First-principles data

compound & space group & theory & formation enthalpy [eV atom⁻¹] \\
\hline
Lu$_{4}$B$_{2}$O$_{9}$ & P1 & HSE06 hybrid DFT & -3.32 \\
NbNi$_{2}$Li$_{5}$O$_{8}$ & P2 & HSE06 hybrid DFT & -1.97 \\